Task: estimate the r2SCAN with HSE06's shift result for Ge–Sb–Se glass (35 at.% Ge, 21 at.% Sb and 44 at.% Se) (remark: a learned potential made the glass; this method failed a lab check: Tauc gap, between like materials).
Answer: computed Tauc gap 0.628 eV

Task: estimate the r2SCAN with HSE06's shift result for aluminum strontium oxide glass (Sr/(Al+Sr) = 0.32) (remark: a learned potential made the glass).
Answer: computed Tauc gap 5.073 eV and refractive index at 633 nm 1.671